Simulation summary

r2SCAN with HSE06 band edges predicts that Cl at the O position in cubic Ca6SnO8 [Fm-3m, #225] (site 24e at 0.22 0 0) (remark: further charges may be stable) has a zero-phonon line (ZPL) for hole capture at q = -1 of 3.74 eV, a relaxation energy E_rel (hole capture, initial charge -1) of 1.21 eV, an average phonon energy ⟨ħω⟩ for hole trapping at a defect of charge -1 of 46 meV, a lower-bound Huang-Rhys factor for capture of a hole by the defect with charge -1 of 26.1, a classical barrier ΔEb for non-radiative hole capture in the -1 charge state of 1.33 eV and an emission maximum assuming radiative hole capture by a center of charge -1 of 2.53 eV. r2SCAN gives tetragonal Zr2CoIr2CuAl2 [P-4m2, #115] a Vzz(Al) of -0.17 ×10²¹ V/m², an electric field gradient asymmetry η at the aluminum nucleus of 0.65, a magnitude of the Al quadrupole coupling constant of 0.599 MHz and a highest zero-field quadrupole resonance frequency of the Al nuclei of 0.168 MHz.